{"compound": "SrMg2Bi2", "space_group": "P-3m1", "system": "Al-on-Mg substitution (Al_Mg)", "method": "r2SCAN+rVV10 with HSE06 band edges", "transition level ε(+/0) measured from the VBM [eV]": 0.96, "transition level ε(+/0) measured down from the CBM [eV]": 0.16}
{"compound": "PrRh2Sn4", "space_group": "Pnma", "method": "DFT (r2SCAN)", "shortest Rh–Sn bond length [angstrom]": 2.70, "shortest Pr–Sn bond length [angstrom]": 3.18}
{"compound": "MgMnGa2O6", "space_group": "R3", "system": "(11-20) surface, terminated by O over O and O, from the bulk band edges", "method": "hybrid DFT (HSE06)", "E_vac − E_CBM [eV]": 4.13}
{"compound": "SrPbHgO2Cl2", "space_group": "Cm", "method": "WC", "theoretical bandgap [eV]": 2.73}
{"compound": "Fe2Pd3Pt2Ni", "space_group": "Amm2", "system": "-1.5% uniaxial strain along [010]", "method": "SOGGA", "average volume per atom [Å3/atom]": 13.3}
{"compound": "PdNiSn4", "space_group": "P4/mmm", "method": "hybrid DFT (HSE06)", "lowest optical phonon frequency at Γ (imaginary shown as negative) [1/cm]": 72.67}
{"compound": "Ba2MgBiAs", "space_group": "Cmc2_1", "system": "at 600 K", "method": "r2SCAN+rVV10", "median MFP of heat-carrying phonons [nm]": 14, "median heat-carrier speed [km s⁻¹]": 1.5, "median lifetime of heat-carrying phonons [ps]": 8.0}
{"compound": "Ce2NpZrN4", "space_group": "P2/m", "method": "DFT (r2SCAN)", "shortest Zr–N bond length [angstrom]": 2.30, "shortest Np–N bond length [angstrom]": 2.40, "shortest Ce–N bond length [angstrom]": 2.50}
{"compound": "Cs3SbTe4", "space_group": "Pnma", "system": "(010) surface", "method": "r2SCAN+rVV10", "γ_surf [J m-2]": 0.22}
{"compound": "In2BiSb", "space_group": "I-42d", "method": "r2SCAN+rVV10", "K/μ": 2.15, "longitudinal sound velocity [km s⁻¹]": 3.25, "speed of sound (transverse waves) [km s⁻¹]": 1.74, "mean sound speed [km s⁻¹]": 1.94, "Debye temperature (ΘD) [K]": 175, "amorphous limit of the lattice thermal conductivity [W m⁻¹ K⁻¹]": 0.34}
{"compound": "Sn7C", "space_group": "Pm", "method": "hybrid DFT (HSE06)", "DOS within ~0.2 eV of EF [states/eV per atom]": 0.135}
{"compound": "Mg6GeO8", "space_group": "Fm-3m", "system": "at 300 K", "method": "DFT (r2SCAN)", "wavenumber below which vibrational modes carry 50% of the heat current [1/cm]": 109, "wavenumber below which vibrational modes carry 90% of the heat current [1/cm]": 329}
{"compound": "Y3Ni8Zn", "space_group": "R3m", "method": "DFT (r2SCAN)", "principal EFG component Vzz at the Zn site [×10²¹ V/m²]": -1.13, "(Vxx − Vyy)/Vzz at the Zn site": 0.00, "absolute value of eQV_zz/h at the zinc nucleus [MHz]": 3.34, "max. NQR freq. (Zn) [MHz]": 1.00}
{"compound": "Mg6Pd2Pt", "space_group": "P-3m1", "method": "DFT (r2SCAN)", "bandwidth of hyperbolic dispersion [eV]": 0.00, "average imaginary part of the interband relative permittivity (800–2500 nm)": 31}
{"compound": "LBO (LiB3O5)", "system": "on the r2SCAN structure", "observed": "band gap 7.75 eV (298 K, direct)", "method": "r2SCAN0", "theoretical bandgap [eV]": 9.47}
{"compound": "Na2BeH4", "space_group": "Pnma", "method": "DFT (r2SCAN)", "shortest Be–H bond length [angstrom]": 1.42, "shortest Na–H bond length [angstrom]": 2.29}
{"compound": "amorphous 64.2ZnO–21.2Ga2O3–14.5HfO2 (mol%)", "method": "r2SCAN+rVV10", "remark": "a learned potential made the glass", "density ρ [g/cm^3]": 6.074, "Young's modulus (Y) [GPa]": 106.627, "average cation coordination number": 4.583, "average nearest-neighbor bond length [angstrom]": 1.972, "ΔE_form [eV atom⁻¹]": -2.062}
{"compound": "Au5Al", "space_group": "Cmmm", "method": "DFT (PBEsol)", "E_f [eV atom⁻¹]": -0.17}
{"compound": "Bi2SiO5", "space_group": "Cmc2_1", "system": "-2% uniaxial strain along [100]", "method": "DFT (PBEsol)", "lowest optical phonon frequency at Γ (imaginary shown as negative) [1/cm]": 62.14, "mean high-frequency relative permittivity": 5.054, "directionally averaged long-wavelength refractive index": 2.248}
{"compound": "Cu2Cd(SeO3)2Cl2", "space_group": "C2/c", "method": "r2SCAN+U", "E_above_hull [meV atom⁻¹]": 0.0, "density ρ [g/cm^3]": 4.66}
{"compound": "CsCaTmCl6", "space_group": "P312", "method": "hybrid DFT (HSE06)", "remark": "4f levels left out", "theoretical min. direct gap [eV]": 7.21}
{"compound": "CuMgRhO4", "space_group": "Imma", "system": "at 600 K", "method": "DFT (r2SCAN)", "phonon thermal conductivity in the a direction inside one 100 nm grain [W m⁻¹ K⁻¹]": 5.1, "κL along b in a single 100 nm grain [W m⁻¹ K⁻¹]": 7.0, "intragranular κ_lat along the c axis (grain size 100 nm) [W m⁻¹ K⁻¹]": 5.1}
{"compound": "Sc2HfCo9", "space_group": "R-3m", "method": "DFT (r2SCAN)", "Sc 3d projected DOS at the Fermi level (states/eV per Sc atom)": 0.46, "Hf 5d projected DOS at the Fermi level (states/eV per Hf atom)": 0.73, "Co 3d projected DOS at the Fermi level (states/eV per Co atom)": 1.20}
{"compound": "CsKIn2F6", "space_group": "Pc", "method": "r2SCAN+rVV10", "average volume per atom [Å3/atom]": 19.2}
{"compound": "DySBr", "space_group": "Pmmn", "system": "at 300 K", "method": "r2SCAN+rVV10", "third-order anharmonic force in classically sampled thermal configurations as a percent of the harmonic force": 19, "percentage contribution of four-phonon processes to the scattering of heat-carrying phonons": 24, "coherence contribution to lattice thermal conductivity in percent": 2}
{"compound": "Ga4TeS3", "space_group": "P3m1", "system": "-0.75% biaxial strain in the (0001) plane", "method": "PET-MAD-S 1.6+D3(BJ) (machine-learned potential)", "lowest optical phonon frequency at Γ (imaginary shown as negative) [1/cm]": 22.14}
{"compound": "VW2Ir9", "space_group": "P4/mmm", "method": "DFT (r2SCAN)", "density of states at the Fermi energy including spin-orbit interaction [per eV per atom]": 0.54, "cohesive energy including spin-orbit coupling [eV atom⁻¹]": 6.82}
{"compound": "NiRh2", "space_group": "Immm", "method": "DFT (r2SCAN)", "θCW [K]": 359}
{"compound": "LaYCuPO2", "space_group": "P6_3mc", "method": "DFT (r2SCAN)", "E_f [eV atom⁻¹]": -2.57}
{"compound": "hexagonal GaN", "system": "F–Si defect pair (F_N–Si_Ga)", "method": "hybrid DFT (HSE06)", "remark": "shallow levels aren't counted", "highest stable charge state q_max [e]": 3, "most negative stable charge state [e]": 1}
{"compound": "Ba2Au3ZnGa4", "space_group": "P-4m2", "method": "DFT (r2SCAN)", "ε2^inter(0.5 eV)": 58, "ε2^inter(0.75 eV)": 27, "ε2^inter(1 eV)": 23, "ε2^inter(1.25 eV)": 24, "ε2^inter(1.5 eV)": 25, "ε2^inter(2 eV)": 20}
{"compound": "W2IrNi", "space_group": "Pmm2", "system": "+3% uniaxial strain along [100]", "method": "DFT (r2SCAN)", "remark": "without LO-TO splitting", "highest optical phonon frequency at Γ [1/cm]": 226}